Simulation summary

At the DFT-r2SCAN level, a MgCu<sub>2</sub>SiSe<sub>3</sub>Te(010) slab (space group Cm, #8) (8.2 Å thin film) shows a valence band maximum below the vacuum level of 5.69 eV.

At the DFT-HSE06 level, Zr<sub>3</sub>TiO (space group Pm-3m, #221) shows an electronic DOS in a window of about ±0.2 eV centered on the Fermi energy of 0.530 states/eV per atom.

According to DFT-r2SCAN, YBi<sub>2</sub>O<sub>4</sub>Te (space group P4/mmm, #123) has a zz component of the O electric-field-gradient tensor in its principal axis system of -6.33 ×10²¹ V/m², an O-site field-gradient asymmetry parameter of 0.94, a magnitude of e²qQ/h at the O site of 3.92 MHz, a highest NQR transition frequency for O of 1.05 MHz, a zz component of the Te electric-field-gradient tensor in its principal axis system of -44.8 ×10²¹ V/m² and a Te-site field-gradient asymmetry parameter of 0.00.

At the DFT-r2SCAN level, InBr<sub>3</sub> (space group P-3, #147) shows a formation enthalpy of -0.99 eV atom⁻¹. Experiment gives InBr3 (C2/m) a formation enthalpy of -428.9 kJ/mol, or -1.111 eV/atom (298 K).

At the r²SCAN+SOC level, conduction-band electrons in double perovskite Ba<sub>2</sub>ScTaO<sub>6</sub> shows an absolute Seebeck coefficient S(T = 900 K) at doping level N = 1e+18 cm⁻³ of -728 μV/K, an absolute Seebeck coefficient S(T = 900 K) at doping level N = 1e+19 cm⁻³ of -530 μV/K, an absolute Seebeck coefficient S(T = 900 K) at doping level N = 1e+20 cm⁻³ of -335 μV/K and an absolute Seebeck coefficient S(T = 900 K) at doping level N = 1e+21 cm⁻³ of -160 μV/K.

According to r²SCAN+rVV10, Cs<sub>2</sub>MoSe<sub>4</sub> (space group Pnma, #62) has an average Cs vibrational frequency ω<sub>av</sub> of 56 1/cm, an average Mo vibrational frequency ω<sub>av</sub> of 241 1/cm and an average Se vibrational frequency ω<sub>av</sub> of 124 1/cm.

At the DFT-r2SCAN level, Ca<sub>9</sub>In<sub>4</sub>H (space group I4/m, #87) shows a calculated energy band gap of 0.00 eV.

At the DFT-r2SCAN level, ilmenite NaSbO3 (space group R-3) (at 300 K) shows a κ<sub>ph</sub> of 9.0 W/(m K), a κ<sub>L</sub> (isotopically pure) of 9.1 W/(m K), a lattice thermal conductivity at a crystallite size of 100 nm of 5.8 W/(m K), a lattice thermal diffusivity α<sub>L</sub> of 3.7 mm²/s, an isochoric heat capacity per unit volume of 2.42 MJ/(m³ K) and an anharmonic phonon linewidth as a percentage of phonon frequency (weighted by heat capacity) of 1.3.

At the MS0 level, Cs2Sb2SeTe3 (space group P1) shows a formation enthalpy of -0.61 eV atom⁻¹.

At the DFT-r2SCAN level, Ir<sub>3</sub>S<sub>8</sub> (space group R-3, #148) shows a maximum on-site magnetic moment of 0.22 μ_B, a saturation magnetization of 0.00 T and an energy gain of the FM state over the most stable alternative spin configuration of -17 meV per magnetic atom.

At the r²SCAN+rVV10 level, Cs<sub>2</sub>Cu<sub>2</sub>ZrSe<sub>4</sub> (space group C222, #21) shows an incompressibility of 32 GPa.

At the vdW-DF-C09 level, MgPb<sub>2</sub>Sn<sub>2</sub>Te<sub>5</sub> (space group R3m, #160) shows a formation enthalpy of -0.46 eV atom⁻¹.

According to r²SCAN+rVV10+SOC, RhPt2Cd (space group C2/m) has an electronic DOS in a window of about ±0.4 eV centered on the Fermi energy of 0.784 states/eV per atom.

At the DFT-r2SCAN level, NaClO4·H2O (space group C2/c) shows a mean on-site interatomic force constant (IFC) for Na of 54 N/m, a mean on-site interatomic force constant (IFC) for H of 288 N/m, a mean on-site interatomic force constant (IFC) for Cl of 1346 N/m and a mean on-site interatomic force constant (IFC) for O of 399 N/m.

At the DFT-r2SCAN level, NbV<sub>2</sub>B (space group Cmcm, #63) shows a mean Bader atomic volume of niobium of 15.5 Å³, a mean Bader atomic volume of vanadium of 11.3 Å³ and a mean Bader atomic volume of boron of 12.0 Å³.

According to DFT-r2SCAN, Hf6NS (space group R-3) has a number of 5d electrons per hafnium atom in filled states of 2.9, an occupied Hf 5d band center relative to the Fermi level of -1.96 eV, a number of 2p electrons per nitrogen atom in filled states of 4.1, an occupied N 2p band center relative to the Fermi level of -5.43 eV, a number of 3p electrons per sulfur atom in filled states of 4.3 and an occupied S 3p band center relative to the Fermi level of -6.32 eV.